DFT results

compound; symmetry; functional; remark; net magnetic moment per formula unit [μB]
monoclinic OsVTe3; P21/m; r²SCAN+rVV10; -; 0.00
trigonal CoCu2; P-3m1; GGA-PBEsol; -; 1.56
cubic LiV3Se4; P-43m; r²SCAN; -; 8.0
trigonal NbVS3Te; P3m1; rVV10+SOC; another spin order may be lower; 0.77
tetragonal Ni6GaSn; P4/mmm; r²SCAN; -; 0.00
tetragonal Be2PCl; I-42d; r²SCAN; -; 0.00
rhombohedral copper metasilicate; R-3; GGA-PBEsol; other calculations of this phase find no net moment; 1.0
cubic barium manganite; -; HSE; the magnetic order is undecided; 0.00